Computed values

r2SCAN run on MgTi₄Se₈ (C2/m) finished: C44 = 21.0 GPa, C55 = 19.0 GPa, C66 = 44.1 GPa, C15 = 1.5 GPa, C25 = -3.9 GPa, C35 = 0.4 GPa
r2SCAN run on CsZn₂SnP₃ (P4₂/mmc) finished: ΔHf = -0.4 eV/atom